Simulation summary

* MoRu₂ [C2/m]: DFT (r2SCAN) formation energy 0.01 eV per atom